Computed values

WTa₅ (Cmmm, #65) by HSE06 hybrid DFT → conventional cell volume (Z = 2) 212.2 Å³
PbSn4Te5 (C2/m) by DFT (PBEsol) → conventional cell volume 631.3 Å³, number of atoms in the cell 20
Y₃SiTe₂ (C2/m, #12) by r2SCAN+rVV10 → conventional cell volume (Z = 12) 2001 Å³
fluorite cadmium fluoride by DFT (PBE) → conventional cell volume 165.4 Å³, number of atoms in the cell 12
ScB₇N₈ (Imm2, #44) by PBE+D3(BJ) → conventional cell volume (32 atoms) 301.8 Å³
PtPdCaSr (Amm2, #38) by r2SCAN meta-GGA → conventional cell volume 198.6 Å³, number of atoms in the cell 8, volume per atom 24.82 Å³
zinc-blende SiGe (F-43m) by GFN1-xTB (tight binding) → conventional cell volume (8 atoms) 185.2 Å³, volume per atom 23.15 Å³
AuCo₂Hf (P4/mmm, #123) by DFT (PBEsol) → conventional cell volume (4 atoms) 55.33 Å³, volume per atom 13.83 Å³
LuYO2(O2) (Cm) by r2SCAN meta-GGA → conventional cell volume (Z = 2) 150.8 Å³
Ga₂CdZnSc₄ (P4/mmm, #123) by SevenNet-0 (machine-learned potential) → conventional cell volume 158.0 Å³, number of atoms in the cell 8
InAlMgS₄ (P222, #16) by r2SCAN meta-GGA → conventional cell volume (7 atoms) 164.9 Å³, volume per atom 23.56 Å³
B2 TcTi by DFT-LDA → conventional cell volume (2 atoms) 28.15 Å³
Nb3Ag2 (I4/mmm) by PET-MAD-S 1.6 (machine-learned potential) → conventional cell volume (10 atoms) 177.2 Å³
lithium thioindate (Pna2₁, #33) by HSE06 hybrid DFT → conventional cell volume 366.1 Å³, number of formula units Z 4, volume per atom 22.88 Å³
Au₄AgBa₂Sb₃ (P4̄m2, #115) by MACE-MPA-0 (machine-learned potential) → conventional cell volume (Z = 1) 268.2 Å³
Pd₈V₃Nb (C2/m, #12) by DFT (PBEsol) → conventional cell volume (24 atoms) 341.1 Å³